First-principles data

| Formula | Symmetry | Case | Method | Remark | Result |
|---|---|---|---|---|---|
| hexagonal bismuth tellurochloride | P63mc, #186 | 2D sheet, 3 layers | PBE+D3(BJ) | doubtful | E_vac − E_CBM 6.55 eV |
| CaHfS3 | Pnma | - | r2SCAN with independent particles and HSE06's gap, at 589 nm | - | birefringence Δn at 589 nm for a photon energy below the direct gap 0.099; index of refraction at λ = 589 nm (if hν is below the direct bandgap) 3.00 |
| Rb3ZnF5 | P4/mmm | - | DFT-HSE06 | - | theoretical minimum direct band gap 7.50 eV |
| BiAlO3 | Cm | - | the Wannier-Mott model (on r2SCAN's masses and permittivity) | by the Wannier-Mott model | theoretical excitonic binding energy entering the optical bandgap 0.12 eV |